Computed values

DFT-r2SCAN predicts that ThCr2Si2-type Co₂LaSi₂ (I4/mmm) has an energy above hull of 0.0 meV/atom, a cohesive energy of 5.20 eV/atom, a states at Fermi level of 0.58 per eV per atom, an unenhanced Sommerfeld coefficient of 6.85 mJ/(mol K²) and a density of 6.41 g/cm³.

DFT-r2SCAN predicts that orthorhombic ordered Nb₇W₀.₅Mo₀.₅ (Cmmm) has an energy above hull of 8 meV/atom, a cohesive energy of 6.50 eV/atom, a states at Fermi level of 1.20 per eV per atom, an unenhanced Sommerfeld coefficient of 22.72 mJ/(mol K²), a density of 9.27 g/cm³ and a formation energy with spin-orbit coupling of -0.016 eV/atom.

DFT-r2SCAN predicts that orthorhombic IrNi₃Sc₄ (Pmmm) has an energy above hull of 9 meV/atom, a cohesive energy of 5.29 eV/atom, a states at Fermi level of 0.59 per eV per atom, an unenhanced Sommerfeld coefficient of 11.04 mJ/(mol K²), a density of 7.16 g/cm³ and a formation energy with spin-orbit coupling of -0.632 eV/atom.

DFT-r2SCAN predicts that rhombohedral Cu₃RhMg₂ (R3̄m) has an energy above hull of 14 meV/atom, a cohesive energy of 3.64 eV/atom, a states at Fermi level of 0.41 per eV per atom, an unenhanced Sommerfeld coefficient of 5.76 mJ/(mol K²) and a density of 6.56 g/cm³.

PBEsol+DMFT predicts that tetragonal Al₃Ni₈CoTi₄ (P4/mmm) (pressure: 8 GPa) has an electronic heat capacity coefficient γ of 84.45 mJ/(mol K²).

DFT-r2SCAN predicts that Cu₇In₃ with 14/28 of the Cu sublattice occupied by Pt has a volume change on forming from the elements of -8.56 %, a heat of formation of -0.366 eV/atom and an energy above competing phases of 0.027 eV/atom.

DFT-r2SCAN predicts that Sc5Ge3S (P63/mcm) has an energy above hull of 0.0 meV/atom, a cohesive energy of 5.06 eV/atom, a states at Fermi level of 0.60 per eV per atom, an unenhanced Sommerfeld coefficient of 12.69 mJ/(mol K²) and a density of 4.58 g/cm³.

r²SCAN+rVV10 gives (HfO₂)₀.₇₂₆(La₂O₃)₀.₂₇₄ glass (remark: a learned potential made the glass) a vibrational entropy at 300 K of 2.79 k_B per atom and a zero-point energy of 59.4 meV/atom.